Computed values

With r2SCAN+U, we obtain for SrNiOsO$_6$ in P312 a hole effective mass m$_h$* in the (001) plane of 2.3 mₑ and a m*$_h$,∥c of 14 mₑ.
Calculations on Sr$_3$Rh$_2$Bi$_4$ in C2/m with r2SCAN+rVV10 yield a B$_0$ of 50 GPa.
With r2SCAN, we obtain for YBe13 in Fm-3c a plasma frequency of 4.18 eV, an rms electron group velocity at E$_F$ of 5.94 ×10⁵ m/s and an electrical resistivity times electron MFP of 17.7 ×10⁻¹⁶ Ω m².
Calculations on K$_2$Ti$_4$O$_9$ in C2/m (under an applied pressure of 16 GPa) with r2SCAN (remark: doubtful) yield an electron effective mass m* of 2.41 mₑ.
Calculations on Ti5NbRh6 in Immm with r2SCAN yield an unscreened Drude plasma frequency ħω_p of 3.46 eV, a minimum unscreened plasma energy over polarizations of 3.24 eV, an energy of the lowest-lying plasmon of 11.38 eV, a −Re(ε)/Im(ε) at a wavelength of 633 nm of 0.05, a solar absorptance α$_s$ (opaque) of 39 % and a luminous transmittance of a 10 nm thick film of 19 %.
With HSE06+BSE, we obtain for Ba$_3$SrNb$_2$O$_9$ in P$\bar{3}$m1 (+2.4% strain applied along the [11$\bar{2}$0] axis) a binding energy of the first direct exciton of 0.712 eV, a lowest dipole-allowed exciton energy of 3.897 eV and a refractive index at 589 nm including excitonic effects of 2.208.
Calculations on BaAgInSe$_3$ in P2$_1$/m with r2SCAN+rVV10 yield an elastic modulus c$_{11}$ of 47.6 GPa, an elastic modulus c$_{12}$ of 27.6 GPa, an elastic modulus c$_{13}$ of 34.1 GPa, an elastic modulus c$_{22}$ of 81.0 GPa, an elastic modulus c$_{23}$ of 37.6 GPa and an elastic modulus c$_{33}$ of 87.5 GPa.
Calculations on TiNbAs in P4/nmm with optB88-vdW yield a V/N of 16.8 A^3/atom.
Calculations on the (010) surface of PdAuBi4 in P21/c (10.2 Å film) with r2SCAN yield a work function φ of 4.08 eV.
With PBEsol, we obtain for SrTa$_2$P$_2$O$_{11}$ in Cm a V/N of 13.8 A^3/atom.
Calculations on a neutral vacant barium site in orthorhombic BaF$_2$ in Pnma (Ba-rich chemical potentials) with r2SCAN yield a formation enthalpy of 14.27 eV.
Calculations on Ag on Mg's site in MgCd3S4 in P-43m with r2SCAN+rVV10, against HSE06's band edges yield an acceptor ionization energy of 1.15 eV and a depth ΔE of the deepest defect level from the closer of E$_c$ and E$_v$ of 1.15 eV.